Simulation summary

Q: What does r²SCAN+rVV10 give for C6H4Ag2N2O5 (space group P21/c)?
A: The mean atoms-in-molecules (AIM) basin volume for Ag is 19.4 Å3, the mean atoms-in-molecules (AIM) basin volume for C is 6.8 Å3, the mean atoms-in-molecules (AIM) basin volume for O is 14.9 Å3, the mean atoms-in-molecules (AIM) basin volume for N is 12.2 Å3 and the mean atoms-in-molecules (AIM) basin volume for H is 3.5 Å3.